- TiFeSn in Pnma: DFT-r2SCAN mean Ti Bader volume 11.8 Å³, mean Fe Bader volume 15.2 Å³, mean Sn Bader volume 23.2 Å³
- Ag₈Ga in I4/mmm: DFT-r2SCAN elastic modulus c11 156 GPa, elastic modulus c12 61.1 GPa, elastic modulus c13 90.7 GPa, elastic modulus c33 121 GPa, elastic modulus c44 40.6 GPa, elastic modulus c66 11.0 GPa